Computed values

| compound | space group | system | theory | remark | result |
|---|---|---|---|---|---|
| Mg4MnO5 | C2/m | - | r2SCAN+U | without LO-TO splitting | highest-frequency Γ mode without LO–TO splitting 598 cm-1 |
| CdSnSbP | I212121 | - | r2SCAN+rVV10 | - | average volume per atom 29.5 A^3/atom |
| Cd31SnSe24S8 | Cm | - | HSEsol | - | average volume per atom 27.3 A^3/atom |
| YGa2 | I41/amd | - | r²SCAN | - | wavelength of the dip in reflectivity 580 nm; minimum reflectance of the dip 40 % |
| Y4Hf3O12 | P-1 | substitutional N on the O site, crystallographic site 2i, (x, y, z) = (0.48, 0.12, 0.41) | r2SCAN with HSE06 band edges | - | zero-phonon line (ZPL) for electron capture at q = 0 3.90 eV; reorganisation energy λ for electron capture by a centre of charge 0 1.28 eV; mean phonon energy of the q → q − 1 electron-capture transition with q = 0 48 meV; lower limit on the Huang–Rhys factor for electron capture by a center of charge 0 26.9; PL peak position for radiative electron capture by the 0 charge state 2.62 eV |
| (O2)FeF6 | P-1 | 57Fe Mössbauer spectroscopy | r2SCAN+rVV10 | - | δ_IS (Fe, rel. to α-Fe) -0.46 mm/s; nuclear quadrupole splitting of Fe -0.39 mm/s; V_zz(Fe) -2.31 ×10²¹ V/m²; spin magnetic moment in the Fe atomic sphere 2.28 Bohr magnetons |
| Mg2Sc2Cu | I4/mmm | - | DFT-LDA | - | lowest Γ-point phonon frequency excluding acoustic modes (imaginary reported as negative) 104.4 cm-1 |
| La2Pd4ZnAs3 | P-4m2 | - | r²SCAN | metallic, and in good metals electrons carry most of the heat | bulk-to-shear modulus ratio 3.30; P-wave velocity V_P 4.32 km s⁻¹; shear wave velocity 2.01 km s⁻¹; v_m 2.26 km s⁻¹; T_Debye 251 K; minimum phonon thermal conductivity 0.64 W m⁻¹ K⁻¹ |
| Ba3Zn3Si2 | Cmcm | - | r²SCAN | - | product of resistivity and electron mean free path along the least favourable axis 72.9 ×10⁻¹⁶ Ω m² |
| CuMgAlO3 | R3m | - | r²SCAN | - | mass per unit volume 4.48 g cm⁻³; cohesive energy of the solid 5.35 eV/atom |
| Y4Te2Se | R-3m | - | r²SCAN | - | average volume per atom 29.0 A^3/atom |
| η-W6Co6C | - | - | r²SCAN | - | ΔE_f 0.01 eV/atom |
| Rh4Sn3P | Pm | - | r²SCAN | - | mean atoms-in-molecules (AIM) basin volume for Rh 17.7 Å3; mean atoms-in-molecules (AIM) basin volume for Sn 17.8 Å3; mean atoms-in-molecules (AIM) basin volume for P 15.2 Å3 |
| Ti2TaGe2 | P4/mbm | - | r²SCAN | - | Ge 4p PDOS per atom integrated over occupied states 3.0; Ge 4p-band center vs. E_F (occupied states) -3.58 eV |
| Sr4RhI3 | P2/c | - | r2SCAN+rVV10 | - | mean atoms-in-molecules (AIM) charge on Sr 1.31 e; mean atoms-in-molecules (AIM) charge on Rh -2.52 e; mean atoms-in-molecules (AIM) charge on I -0.91 e |
| K2CaTiO4 | Pbcm | - | HSE | - | calculated energy gap 4.97 eV |
| amorphous Sn61In39 oxide | - | - | r2SCAN+rVV10 | a learned potential made the glass; this method failed its lab check; its conductivities tend to be low | Allen-Feldman thermal conductivity at 100 K 0.442 W m⁻¹ K⁻¹; Allen-Feldman thermal conductivity at 150 K 0.587 W m⁻¹ K⁻¹; Allen-Feldman thermal conductivity at 200 K 0.688 W m⁻¹ K⁻¹; Allen-Feldman thermal conductivity at 250 K 0.759 W m⁻¹ K⁻¹; Allen-Feldman thermal conductivity at 400 K 0.869 W m⁻¹ K⁻¹; Allen-Feldman thermal conductivity at 500 K 0.903 W m⁻¹ K⁻¹ |
| CaInGe | C2/m | - | r²SCAN | - | bare conduction-electron plasma energy E_p 3.49 eV; smallest principal Drude plasma energy ħω_p 2.34 eV; lowest plasmon frequency 12.72 eV; solar absorptance of an opaque sample 45 %; daylight transmittance of a 10 nm film 19 %; hyperbolic bandwidth 0.00 eV |
| Ca3Ag2Ge | P4/mmm | - | MACE-MPA-0 (machine-learned potential) | - | lowest Γ-point phonon frequency excluding acoustic modes (imaginary reported as negative) 58.04 cm-1 |
| BeHg2ZnTe4 | P-4m2 | - | HSE | - | calculated energy gap 1.18 eV |
| Y3Sn7 | Cmmm | - | r²SCAN | - | interband imaginary permittivity ε″ at 0.5 eV 125; interband imaginary permittivity ε″ at 0.75 eV 67; interband imaginary permittivity ε″ at 1 eV 52; interband imaginary permittivity ε″ at 1.25 eV 39; interband imaginary permittivity ε″ at 1.5 eV 31; interband imaginary permittivity ε″ at 2 eV 25 |
| BaLaC4 | I41/amd | - | r²SCAN | - | average volume per atom 19.6 A^3/atom |
| Ti2Pd2AlSb | I-42d | substitutional N on the Sb site | DD-RSH-CAM | - | (-/0) thermodynamic transition level above the valence band edge 0.38 eV |
| stannite Ag2CdGeSe4 | I-42m | Cd vacancy defect, Δμ at the growth limit of lowest defect ΔH_f | r2SCAN+rVV10 with HSE06 band edges | - | defect formation enthalpy with the Fermi energy at midgap 1.04 eV |